Computed values

According to DFT-r2SCAN, Na4Zn3V3O12Cl [P-43n] has a cell volume of 785.7 Å³ and a number of formula units Z of 2.